First-principles data

crystal	symmetry	theory	result
TaCl4	C2/m, No. 12	rev-vdW-DF2	unit cell volume (20 atoms) 488.4 Å³
MgCdZnO3	P21/m, No. 11	PBEsol	unit cell volume (12 atoms) 128.9 Å³
ZrGeO4	I41/a	BEEF-vdW	conventional cell volume (24 atoms) 260.4 Å³
La2Pd2Pt4Si	I4/mmm, No. 139	r2SCAN	unit cell volume (Z = 2) 340.7 Å³